Computed values

Pt2SiSnTi2 [Pm], aluminum-on-silicon substitution (Al(Si)), site 1a at 0.25 0 0.24, in the growth that favours it most | r2SCAN with HSE06 band edges | midgap formation energy: -0.28 eV
GaLa2Ni [P2_1/m] | DFT-r2SCAN | real part of the dielectric function at 633 nm: -2.0 | imaginary part of the dielectric function at 633 nm: 18